SrCaSc2P2O2 (Pm) by WC → volume of the conventional unit cell (8 atoms) 177.1 Å³, volume per atom 22.13 Å³
CsRbSiTeSe2 (C2/m) by r2SCAN+rVV10 → volume of the conventional unit cell (24 atoms) 881.3 Å³
InGa4P3As2 (R3m) by PBEsol → volume of the conventional unit cell (hexagonal axes) 664.2 Å³, number of formula units Z 3
Au2PbSb2 (gold lead antimonide) (C2/m) by PBEsol → volume of the conventional unit cell (Z = 2) 244.9 Å³, volume per atom 24.49 Å³
zinc zirconate (ZnZrO3) (R-3) by rigid-ion Morse (force field) → volume of the conventional unit cell (hexagonal axes) 351.7 Å³, number of atoms in the cell 30
Pt-Ir-Ni compound PtIrNi (P3m1) by SevenNet-0 (machine-learned potential) → volume of the conventional unit cell (6 atoms) 83.55 Å³
rhombohedral antimony by PET-OMat-S (machine-learned potential) → volume of the conventional unit cell (hexagonal axes) 192.2 Å³, number of atoms in the cell 6
Mg-Sc-In compound MgScIn6 (P4/mmm) by PBEsol → volume of the conventional unit cell (8 atoms) 183.3 Å³